Simulation summary

PBEsol gives YB2C2 (space group P4/mbm) a volume of the conventional unit cell of 99.60 Å³ and a number of formula units Z of 2.
SOGGA gives Cu6In2N (space group Fm-3m) a unit cell volume of 463.2 Å³ and a number of atoms in the cell of 36.
r²SCAN gives TaRu3Si2 (space group P4/mmm) a volume of the conventional unit cell of 80.54 Å³ and a number of formula units Z of 1.
r²SCAN gives ZnP2H2 (space group P1) a cell volume V of 300.8 Å³ and a number of formula units Z of 4.